r²SCAN predicts that the iron silicide Fe8Si in I4/mmm, #139 has a convex hull distance ΔE_hull of 80 meV atom⁻¹, a cohesive energy per atom of 4.70 eV/atom, a Fermi-level density of states of 0.58 per eV per atom, a bare Sommerfeld coefficient of 12.42 mJ/(mol K²) and a ρ of 7.47 g/cm^3.
r²SCAN predicts that Sr2Rh4Ge3Sb in P-4m2, #115 has a convex hull distance ΔE_hull of 88 meV atom⁻¹, a cohesive energy per atom of 4.70 eV/atom, a Fermi-level density of states of 0.48 per eV per atom, a bare Sommerfeld coefficient of 11.4 mJ/(mol K²), a ρ of 7.88 g/cm^3 and a formation energy with SOC of -0.743 eV/atom.
r²SCAN predicts that intermetallic Cu9Ag in Cmmm, #65 has a convex hull distance ΔE_hull of 45 meV atom⁻¹, a cohesive energy per atom of 3.75 eV/atom, a Fermi-level density of states of 0.28 per eV per atom, a bare Sommerfeld coefficient of 6.5 mJ/(mol K²) and a ρ of 9.38 g/cm^3.
r²SCAN predicts that intermetallic Ba2PdPtIn4 in Amm2, #38 has a convex hull distance ΔE_hull of 3 meV atom⁻¹, a cohesive energy per atom of 3.66 eV/atom, a Fermi-level density of states of 0.41 per eV per atom, a bare Sommerfeld coefficient of 7.76 mJ/(mol K²), a ρ of 7.90 g/cm^3 and a formation energy with SOC of -0.722 eV/atom.
r²SCAN gives YSc2Mg8 in C2/m a convex hull distance ΔE_hull of 49 meV atom⁻¹, a cohesive energy per atom of 2.36 eV/atom, a Fermi-level density of states of 0.67 per eV per atom, a bare Sommerfeld coefficient of 17.3 mJ/(mol K²) and a ρ of 2.37 g/cm^3.
r2SCAN+rVV10 gives the thallium manganese selenide TlMn2Se4 in P2/m, #10 a convex hull distance ΔE_hull of 29 meV atom⁻¹, a cohesive energy per atom of 3.52 eV/atom, a Fermi-level density of states of 0.39 per eV per atom, a bare Sommerfeld coefficient of 6.51 mJ/(mol K²), a ρ of 5.94 g/cm^3 and a formation energy with SOC of -0.631 eV/atom.
r²SCAN gives intermetallic CaLa2Ni8Pt in R-3m, #166 a convex hull distance ΔE_hull of 65 meV atom⁻¹, a cohesive energy per atom of 4.73 eV/atom, a Fermi-level density of states of 0.58 per eV per atom, a bare Sommerfeld coefficient of 16.4 mJ/(mol K²), a ρ of 8.85 g/cm^3 and a formation energy with SOC of -0.321 eV/atom.
r2SCAN+rVV10 predicts that RuSe in P4/nmm has a convex hull distance ΔE_hull of 177 meV atom⁻¹, a cohesive energy per atom of 4.93 eV/atom, a Fermi-level density of states of 0.39 per eV per atom, a bare Sommerfeld coefficient of 1.82 mJ/(mol K²) and a ρ of 7.29 g/cm^3.
r²SCAN gives intermetallic Mg4NiZn3 in P4/mmm, #123 a convex hull distance ΔE_hull of 104 meV atom⁻¹, a cohesive energy per atom of 2.07 eV/atom, a Fermi-level density of states of 0.33 per eV per atom, a bare Sommerfeld coefficient of 6.32 mJ/(mol K²) and a ρ of 4.47 g/cm^3.
r²SCAN gives Ni3In2Sn in P6/mmm a convex hull distance ΔE_hull of 21 meV atom⁻¹, a cohesive energy per atom of 3.89 eV/atom, a Fermi-level density of states of 0.59 per eV per atom, a bare Sommerfeld coefficient of 8.34 mJ/(mol K²), a ρ of 8.55 g/cm^3 and a formation energy with SOC of -0.216 eV/atom.
r²SCAN gives NiPd5Al2 in Pbam a convex hull distance ΔE_hull of 55 meV atom⁻¹, a cohesive energy per atom of 4.63 eV/atom, a Fermi-level density of states of 0.49 per eV per atom, a bare Sommerfeld coefficient of 9.28 mJ/(mol K²) and a ρ of 9.56 g/cm^3.
r²SCAN predicts that intermetallic Ta6Fe5Ni in Immm, #71 has a convex hull distance ΔE_hull of 86 meV atom⁻¹, a cohesive energy per atom of 6.36 eV/atom, a Fermi-level density of states of 0.64 per eV per atom, a bare Sommerfeld coefficient of 18.1 mJ/(mol K²), a ρ of 13.69 g/cm^3 and a formation energy with SOC of -0.059 eV/atom.
r2SCAN+U gives the nickel platinum tantalum oxide NiPtTaO6 in P42nm, #102 a convex hull distance ΔE_hull of 51 meV atom⁻¹, a Fermi-level density of states of 0.30 per eV per atom, a bare Sommerfeld coefficient of 6.30 mJ/(mol K²), a ρ of 8.89 g/cm^3 and a formation energy with SOC of -1.741 eV/atom.
r²SCAN gives the lanthanum scandium germanide LaSc2Ge4 in Immm, #71 a convex hull distance ΔE_hull of 50 meV atom⁻¹, a cohesive energy per atom of 4.72 eV/atom, a Fermi-level density of states of 0.38 per eV per atom, a bare Sommerfeld coefficient of 6.23 mJ/(mol K²) and a ρ of 5.71 g/cm^3.
r2SCAN+rVV10 gives Sn3TeSe6 in P21/m, #11 a convex hull distance ΔE_hull of 105 meV atom⁻¹, a cohesive energy per atom of 3.21 eV/atom, a Fermi-level density of states of 0.006 per eV per atom, a bare Sommerfeld coefficient of 0.14 mJ/(mol K²), a ρ of 5.69 g/cm^3 and a formation energy with SOC of -0.286 eV/atom.
r²SCAN predicts that intermetallic Ce3Pt3InSn2 in Amm2, #38 has a convex hull distance ΔE_hull of 0.0 meV atom⁻¹, a cohesive energy per atom of 5.32 eV/atom, a Fermi-level density of states of 0.79 per eV per atom, a bare Sommerfeld coefficient of 16.74 mJ/(mol K²), a ρ of 10.83 g/cm^3 and a formation energy with SOC of -1.097 eV/atom.
r²SCAN predicts that Mg4TiPd5 in P4/mmm has a convex hull distance ΔE_hull of 4 meV atom⁻¹, a cohesive energy per atom of 3.88 eV/atom, a Fermi-level density of states of 0.41 per eV per atom, a bare Sommerfeld coefficient of 9.6 mJ/(mol K²) and a ρ of 7.17 g/cm^3.
r²SCAN gives BaCuIn in Pnma a convex hull distance ΔE_hull of 110 meV atom⁻¹, a cohesive energy per atom of 3.05 eV/atom, a Fermi-level density of states of 0.19 per eV per atom, a bare Sommerfeld coefficient of 1.38 mJ/(mol K²) and a ρ of 6.50 g/cm^3.
r²SCAN predicts that perovskite-type DyRh3B has a convex hull distance ΔE_hull of 0.0 meV atom⁻¹, a Fermi-level density of states of 0.61 per eV per atom, a bare Sommerfeld coefficient of 7.25 mJ/(mol K²), a ρ of 11.06 g/cm^3 and a total magnetic moment without the 4f contribution of 0.51 μB per formula unit.
r²SCAN predicts that the platinum tin sulfide Pt2SnS3 in P-3m1, #164 has a convex hull distance ΔE_hull of 143 meV atom⁻¹, a cohesive energy per atom of 4.34 eV/atom, a Fermi-level density of states of 0.46 per eV per atom, a bare Sommerfeld coefficient of 6.42 mJ/(mol K²), a ρ of 8.57 g/cm^3 and a formation energy with SOC of -0.415 eV/atom.
r²SCAN predicts that La6RuPt2 in P21/c has a convex hull distance ΔE_hull of 25 meV atom⁻¹, a cohesive energy per atom of 5.28 eV/atom, a Fermi-level density of states of 1.00 per eV per atom, a bare Sommerfeld coefficient of 21.15 mJ/(mol K²), a ρ of 7.82 g/cm^3 and a formation energy with SOC of -0.679 eV/atom.
r2SCAN+rVV10 gives TlPb2Cl6 in P42/mnm a convex hull distance ΔE_hull of 126 meV atom⁻¹, a cohesive energy per atom of 3.03 eV/atom, a Fermi-level density of states of 0.23 per eV per atom, a bare Sommerfeld coefficient of 4.95 mJ/(mol K²), a ρ of 4.78 g/cm^3 and a formation energy with SOC of -1.116 eV/atom.
r²SCAN gives the lanthanum nickel gallium germanide La2Ni4GaGe3 in P-4m2, #115 a convex hull distance ΔE_hull of 0.0 meV atom⁻¹, a cohesive energy per atom of 4.78 eV/atom, a Fermi-level density of states of 0.70 per eV per atom, a bare Sommerfeld coefficient of 16.6 mJ/(mol K²) and a ρ of 7.77 g/cm^3.
r2SCAN+rVV10 predicts that intermetallic Ba3Pt4Bi4 in Immm, #71 has a convex hull distance ΔE_hull of 37 meV atom⁻¹, a cohesive energy per atom of 4.51 eV/atom, a Fermi-level density of states of 0.39 per eV per atom, a bare Sommerfeld coefficient of 10.2 mJ/(mol K²), a ρ of 10.63 g/cm^3 and a formation energy with SOC of -0.687 eV/atom.